Computed values

Calculations on AsGa$_{3}$PSb [Cm, No. 8] with DFT-PBE yield a unit cell volume of 300.0 Å³, a number of formula units Z of 2 and a volume per atom of 25.00 Å³.
Calculations on Lu2SnN [R-3m] with DFT-r2SCAN yield a unit cell volume (hexagonal axes) of 227.6 Å³, a number of formula units Z of 3 and a volume per atom of 18.97 Å³.
Calculations on Ag$_{2}$AuGaLa$_{4}$ [R$\bar{3}$m, No. 166] with r²SCAN+SOC yield a unit cell volume (hexagonal axes, 24 atoms) of 653.1 Å³.
With DFT-r2SCAN, we obtain for Te$_{4}$Zr [I4$_{1}$/a, No. 88] a unit cell volume (20 atoms) of 653.0 Å³.
Calculations on Al$_{8}$CaY$_{3}$ [R3m, No. 160] with DFT-PBEsol yield a unit cell volume (hexagonal axes) of 721.2 Å³ and a number of formula units Z of 3.
With PET-OMAD-S (machine-learned potential), we obtain for wurtzite CdSe [P63mc] a unit cell volume (Z = 2) of 112.6 Å³.
Calculations on AsBa$_{4}$Cd$_{2}$P$_{3}$ [Cm, No. 8] with PET-OMat-S (machine-learned potential) yield a unit cell volume (20 atoms) of 639.1 Å³.
With DFT-r2SCAN, we obtain for GaN$_{2}$Sc [R3m, No. 160] a unit cell volume (hexagonal axes) of 309.4 Å³ and a number of formula units Z of 6.
With DFT-r2SCAN, we obtain for AlBHf$_{2}$ [P6$_{3}$/mmc, No. 194] a unit cell volume of 143.1 Å³ and a number of formula units Z of 2.
With MACE-MPA-0 (machine-learned potential), we obtain for CNNbZr [R3m, No. 160] a unit cell volume (hexagonal axes) of 141.8 Å³ and a number of formula units Z of 3.
Calculations on orthorhombic Se$_{2}$Si [Ibam, No. 72] with DFT-r2SCAN yield a unit cell volume of 366.5 Å³, a number of atoms in the cell of 12 and a volume per atom of 30.54 Å³.
Calculations on AgCdCuGeS$_{4}$ [I$\bar{4}$, No. 82] with rSCAN yield a unit cell volume (16 atoms) of 340.1 Å³.
With DFT-HSE06, we obtain for Hf$_{2}$InTi$_{2}$ [Immm, No. 71] a unit cell volume (Z = 2) of 201.8 Å³.
With r²SCAN+rVV10, we obtain for CsAgPaSe3 [Cmcm] a unit cell volume of 730.6 Å³ and a number of formula units Z of 4.
With DFT-r2SCAN, we obtain for chalcopyrite CaGeN$_{2}$ a unit cell volume (16 atoms) of 210.1 Å³.
With DFT-r2SCAN, we obtain for Ir$_{2}$Sn$_{3}$ [P6$_{3}$/mmc, No. 194] a unit cell volume of 206.4 Å³ and a number of atoms in the cell of 10.
Calculations on Cd$_{3}$Hg$_{2}$S$_{4}$Se [R3m, No. 160] with Stillinger-Weber (force field) yield a unit cell volume (hexagonal axes) of 765.6 Å³ and a number of formula units Z of 3.
Calculations on B$_{4}$N$_{5}$Sc [R3m, No. 160] with DFT-PBEsol yield a unit cell volume (hexagonal axes) of 214.6 Å³ and a number of atoms in the cell of 30.
With DFT-PBEsol, we obtain for CPbSi$_{8}$ [R3m, No. 160] a unit cell volume (hexagonal axes) of 584.8 Å³ and a number of formula units Z of 3.
With DFT-r2SCAN, we obtain for CsWF7 [R3] a unit cell volume (hexagonal axes, Z = 3) of 452.8 Å³.
With DFT-r2SCAN, we obtain for CrO$_{5}$PV [C2/c, No. 15] a unit cell volume of 349.8 Å³ and a number of formula units Z of 4.
Calculations on Cs1 Ta1 Te3 [#194] with r²SCAN+rVV10 yield a unit cell volume of 356.0 Å³, a number of atoms in the cell of 10 and a volume per atom of 35.60 Å³.
With r²SCAN+rVV10, we obtain for MgNaSb [P4/nmm, No. 129] a unit cell volume (Z = 2) of 162.4 Å³.
With DFT-r2SCAN, we obtain for HfNb3C3N [P4mm] a unit cell volume (8 atoms) of 91.20 Å³.